Hf₄PdZn₃ [P4/mmm, tetragonal] was studied in r2SCAN, where its n(Hf 5d) per atom summed over filled states equals 3.4, its occupied Hf 5d band centre relative to EF equals -2.23 eV, its n(Pd 4d) per atom summed over filled states equals 9.2, its occupied Pd 4d band centre relative to EF equals -4.08 eV, its n(Zn 3d) per atom summed over filled states equals 9.9 and its occupied Zn 3d band centre relative to EF equals -7.53 eV.
monoclinic MgV₂O₆(001) grown on cubic CdS(110) was studied in r2SCAN+rVV10 with HSE06 band edges, where its Ev(MgV₂O₆) - Ev(CdS) equals -1.23 eV and its Ec(MgV₂O₆) - Ec(CdS) equals 0.64 eV.